DFT results

Crystal & Symmetry & System & Theory & Sommerfeld coefficient γ [mJ/(mol K²)] \\
\hline
FeIr4 & C2/m & -1% biaxial strain in the (001) plane & PBEsol+DMFT & 22.470 \\
TaV2N & C2/m & (001) surface, 8.4 Å film & PBEsol+DMFT & 22.912 \\